First-principles data

Compound; Symmetry; Case; Method; Remark; Result
rubidium platinum arsenide Rb4PtAs2; R-3m; at 6 GPa; PBEsol; -; cell volume per atom 30.8 Å³/atom
amorphous Si2N2O; -; C on Si's site, mean over sites, Fermi level at the valence band's top, against graphite and Si; r2SCAN; "the same calculation in HSE06 failed its lab check in oxides; a learned potential made the glass"; "ΔHf of the defect, charge state +1 5.39 eV; ΔHf of the defect, charge state 0 5.48 eV; ΔHf of the defect, charge state -1 8.22 eV; ΔHf of the defect, charge state -2 10.28 eV"
magnesium nickel germanide Mg2NiGe2; C2/m; -; r2SCAN; -; "imaginary part of the dielectric constant due to interband transitions at 3 eV 19; imaginary part of the dielectric constant due to interband transitions at 5 eV 8.5"
GaP; -; V migration by the interstitial mechanism, zinc-blende, charge +2, unpaired electrons: 3; RPA+ on r2SCAN's orbitals; -; energy barrier for migration in three dimensions 1.66 eV
cubic C (110) covered by hexagonal Mn5Ge3 (10-10); -; -; r2SCAN+rVV10; -; shortest distance across the interface 1.96 angstrom
intermetallic Mg6In5Sn; Cmmm; -; r2SCAN; -; "abs. cross section per particle volume (small sphere in water, 400–700 nm) 6.3 μm²/μm³; abs. cross section per particle volume (small sphere in water, 700–1350 nm) 2.9 μm²/μm³"
strontium gold nitride Sr4AuN2; Cmcm; -; r2SCAN+rVV10; -; DOS(EF) 0.35 per eV per atom
ZnAuF5; P-1; -; HSE06; -; "calculated minimum direct energy gap 4.15 eV; calculated band gap with SOC 3.89 eV; calculated minimum direct band gap with spin-orbit coupling 4.25 eV"
intermetallic LiCa2Rh3; R-3m; -; r2SCAN; -; "site-resolved magnetic moment (Ca) -0.03 μ_B; site-resolved magnetic moment (Rh) 0.44 μ_B"
intermetallic GdPdAl; P-62m; -; HSE06; -; cell volume per atom 20.4 Å³/atom
LaIrC2; Amm2; -; r2SCAN; -; cell volume per atom 15.2 Å³/atom
Aea2 Si2CN4(100) on F-43m InSb(100); -; -; r2SCAN+rVV10; -; "work per unit area to separate the interface into two free surfaces 0.70 J m⁻²; shortest distance across the interface 2.11 angstrom; dipole-induced potential shift at the interface 1.31 eV"
titanium ruthenium germanide Ti3Ru4Ge; Pmmm; -; r2SCAN; -; "n(Ti 3d) per atom summed over filled states 2.7; DOS-weighted average of E − EF over occupied Ti 3d states -2.84 eV; n(Ru 4d) per atom summed over filled states 7.4; DOS-weighted average of E − EF over occupied Ru 4d states -3.02 eV; n(Ge 4s) per atom summed over filled states 1.3; DOS-weighted average of E − EF over occupied Ge 4s states -10.14 eV"
CsGdSeS; P63mc; -; r2SCAN+rVV10; -; magnetic moment per atom 0.00 μ_B/atom
barium magnesium palladium antimonide Ba2MgPd4Sb3; P-4m2; -; r2SCAN; -; "unscreened free-electron (Drude) plasma energy 3.69 eV; lowest of the three principal unscreened plasma energies 2.30 eV; energy of the lowest-lying plasmon 11.87 eV; −ε′/ε″ (633 nm) 0.40; solar-weighted absorptance of an optically thick sample 47 %; visible light transmittance of a 10 nm film 49 %"
C17H18N2O; P-1; -; r2SCAN+rVV10; -; "closest H–N contact distance 1.02 angstrom; closest C–H contact distance 1.08 angstrom; closest C–O contact distance 1.25 angstrom; closest C–N contact distance 1.35 angstrom; shortest N–N distance 1.38 angstrom"
intermetallic La6Co2Pt; P-31m; -; r2SCAN+rVV10; -; "electric field gradient Vzz at La -4.01 ×10²¹ V/m²; absolute value of eQV_zz/h at the lanthanum nucleus 20.0 MHz; highest La NQR frequency 4.24 MHz; electric field gradient Vzz at Co 0.08 ×10²¹ V/m²; electric field gradient asymmetry η at the cobalt nucleus 0.00"
Na4Ba3SrTi4Ta4O24; R3m; -; r2SCAN+rVV10; -; magnetic moment per atom 0.00 μ_B/atom
PaAt4; C2/m; -; r2SCAN+rVV10 shifted to the HSE06 gap; -; "refractive index n for 589 nm light polarised at 15° to the c axis 2.25; refractive index at 589 nm in a direction 10° from the a axis 2.34; refractive index nb at 589 nm 2.38"
EuGe2-type CaSi2; P-3m1; -; r2SCAN; -; resistivity × MFP, worst axis 60.2 ×10⁻¹⁶ Ω m²
cesium lanthanum magnesium selenide CsLaMgSe3; Cmcm; -; r2SCAN+rVV10; -; "average Bader charge of Cs 0.81 e; average Bader charge of La 1.85 e; average Bader charge of Mg 1.63 e; average Bader charge of Se -1.43 e"
Ni3Ag2Cu2; C2/m; -; PBEsol; -; magnetic moment per atom 0.02 μ_B/atom
Mg2Hg2S3Te; Pmmm; -; r2SCAN; -; cell volume per atom 21.8 Å³/atom
intermetallic Sr5Sn3; I4/mcm; electrons as charge carriers; HSE06 + SOC; -; "max. power factor/τ (T = 600 K) 11 ×10¹⁰ W/(m K² s); max. power factor/τ (T = 900 K) 18 ×10¹⁰ W/(m K² s)"